Rh$_{2}$CrAl (Fm$\bar{3}$m); r²SCAN + spin-orbit coupling; magnetic anisotropy energy (MAE): -0.32 meV per magnetic atom